DFT results

* Y₆AsSe₅ (C2/m): r2SCAN daylight transmittance of a 10 nm film 82 %, spectral extent of optical hyperbolicity 0.00 eV, mean imaginary part of the interband dielectric function from 800 to 2500 nm 13
* TiScN₂ (R-3m): r2SCAN daylight transmittance of a 10 nm film 70 %, spectral extent of optical hyperbolicity 0.00 eV, mean imaginary part of the interband dielectric function from 800 to 2500 nm 4.5
* Zr₃Hf₂ScN₆ (C2/m): r2SCAN daylight transmittance of a 10 nm film 69 %, spectral extent of optical hyperbolicity 0.00 eV, mean imaginary part of the interband dielectric function from 800 to 2500 nm 26
* Sc3Hf4TaN8 (R-3m): r2SCAN daylight transmittance of a 10 nm film 73 %, spectral extent of optical hyperbolicity 0.00 eV, mean imaginary part of the interband dielectric function from 800 to 2500 nm 33